Simulation summary

HF/TFA (120 °C, 20000 Pa) by B3LYP-D3(BJ) saddle energies with OrbMol vibrations in Eyring rates (remark: the pressure is the additive's, beside 1,000 Pa of HF) => fractional contribution of the additive to the nitride etch rate 1, log₁₀(nitride etch rate, nm/min) 0.60, log10 of the selectivity ratio in favor of nitride 8.89